Simulation summary

compound & space group & functional & computed spin-orbit-corrected G0W0 minimum direct gap [eV] & computed minimum direct gap minus fundamental gap from G0W0 with spin-orbit coupling [eV] \\
\hline
orthorhombic Hg2PI & Pnma & G₀W₀@r2SCAN (with r2SCAN's spin-orbit coupling added) & 2.33 & 0.00 \\
rhombohedral Sb2O3 & R-3c & G₀W₀@r2SCAN (with r2SCAN's spin-orbit coupling added) & 4.31 & 0.00 \\
orthorhombic HfPbSe3 & Pnma & G₀W₀@r2SCAN (with r2SCAN's spin-orbit coupling added) & 1.76 & 0.00 \\
monoclinic SrGe2O5 & C2/c & G₀W₀@r2SCAN (with r2SCAN's spin-orbit coupling added) & 5.99 & 0.00 \\
cubic KSbO3 & Fd-3m & G₀W₀@r2SCAN (with r2SCAN's spin-orbit coupling added) & 4.32 & 0.29 \\
rhombohedral Nb2PbO6 & R3m & G₀W₀@r2SCAN (with r2SCAN's spin-orbit coupling added) & 4.24 & 0.03 \\
rhombohedral Nb2BaO6 & R3m & G₀W₀@r2SCAN (with r2SCAN's spin-orbit coupling added) & 3.66 & 0.00 \\
Pt2Bi2O7 pyrochlore & - & G₀W₀@r2SCAN (with r2SCAN's spin-orbit coupling added) & 1.81 & 0.13 \\
monoclinic BiAg2CsS3 & P21/c & G₀W₀@r2SCAN (with r2SCAN's spin-orbit coupling added) & 1.45 & 0.11 \\